Computed values

Calculations on Sr7Re4O19 (C2/m) with DFT-r2SCAN yield an elastic constant (C11) of 190 GPa, an elastic constant (C12) of 68.9 GPa, an elastic constant (C13) of 71.5 GPa, an elastic constant (C22) of 212 GPa, an elastic constant (C23) of 74.0 GPa and an elastic constant (C33) of 220 GPa.
With DFT-r2SCAN, we obtain for Rh9Ti2W (P4/mmm) an elastic constant (C11) of 425 GPa, an elastic constant (C12) of 192 GPa, an elastic constant (C13) of 192 GPa, an elastic constant (C33) of 418 GPa, an elastic constant (C44) of 193 GPa and an elastic constant (C66) of 199 GPa.
Calculations on Cs2Se3 (Cmc2_1) with r2SCAN+rVV10 yield an elastic constant (C44) of 6.5 GPa, an elastic constant (C55) of 9.9 GPa and an elastic constant (C66) of 10.5 GPa.
Calculations on Bi2La4N2Sb (C2/m) with r2SCAN+rVV10 yield an elastic constant (C11) of 85.4 GPa, an elastic constant (C12) of 31.2 GPa, an elastic constant (C13) of 25.7 GPa, an elastic constant (C22) of 82.2 GPa, an elastic constant (C23) of 35.1 GPa and an elastic constant (C33) of 105 GPa.
Calculations on Eu5Rh2 (C2/c) with DFT-r2SCAN yield an elastic constant (C44) of 21.0 GPa, an elastic constant (C55) of 20.2 GPa, an elastic constant (C66) of 12.5 GPa, an elastic constant (C15) of 0.4 GPa, an elastic constant (C25) of -2.1 GPa and an elastic constant (C35) of -1.0 GPa.
With DFT-r2SCAN, we obtain for Ag4ZnIn2 (C2/m) an elastic constant (C11) of 85.2 GPa, an elastic constant (C12) of 65.6 GPa, an elastic constant (C13) of 71.7 GPa, an elastic constant (C22) of 113 GPa, an elastic constant (C23) of 63.6 GPa and an elastic constant (C33) of 112 GPa.
Calculations on Ir3La2Sn (R-3m) with DFT-r2SCAN yield an elastic constant (C11) of 228 GPa, an elastic constant (C12) of 78.7 GPa, an elastic constant (C13) of 117 GPa, an elastic constant (C33) of 254 GPa, an elastic constant (C44) of 17.7 GPa and an elastic constant (C14) of 3.6 GPa.
With DFT-r2SCAN, we obtain for As2LiNaS4 (P1) an elastic constant (C45) of -0.5 GPa, an elastic constant (C46) of -0.2 GPa and an elastic constant (C56) of 0.4 GPa.